First-principles data

crystal & space group & method & result \\
\hline
TaIr & #123 & DFT-LDA & unit cell volume (2 atoms) 30.60 Å³ \\
Rb5CuSb2 & #166 & optB88-vdW & unit cell volume (hexagonal axes) 933.8 Å³; number of atoms in the cell 24 \\
Ti4Pd2SiGe3 & #38 & r2SCAN+SOC & unit cell volume 309.3 Å³; number of formula units Z 2 \\
Ni2Pt3Zn4 & #12 & r²SCAN & unit cell volume 240.5 Å³; number of formula units Z 2 \\
ScNiIn & #51 & r²SCAN & unit cell volume (Z = 6) 319.7 Å³ \\
H2InI2Br3 & #1 & PBEsol+D3(BJ) & unit cell volume 219.4 Å³; number of atoms in the cell 8 \\
Na2BaAl4Si4 & #139 & r²SCAN & unit cell volume 477.8 Å³; number of atoms in the cell 22 \\
Ba2Te3 & #109 & r²SCAN & unit cell volume (Z = 4) 788.4 Å³ \\
CaGeN & #129 & GGA-PBEsol & unit cell volume 93.31 Å³; number of atoms in the cell 6 \\
thortveitite (Sc2Si2O7) & C2/m & DFT-LDA & unit cell volume (Z = 2) 246.9 Å³ \\
HfZr2Co9 & R-3m & r²SCAN & unit cell volume (hexagonal axes, Z = 3) 454.4 Å³; volume per atom 12.62 Å³ \\
MnNi6Ge6 & #191 & r²SCAN & unit cell volume (Z = 1) 169.0 Å³ \\
ordered Ta0.5Nb0.5C & #187 & GGA-PBE & unit cell volume (8 atoms) 93.00 Å³ \\
Ir5Si & #65 & GGA-PBEsol & unit cell volume (Z = 2) 165.2 Å³ \\
GaTiAsO6 & #150 & HSE & unit cell volume 262.4 Å³; number of atoms in the cell 27; volume per atom 9.720 Å³ \\
Sr2PtZn & #38 & rMS-RPBEl & unit cell volume (Z = 2) 237.8 Å³ \\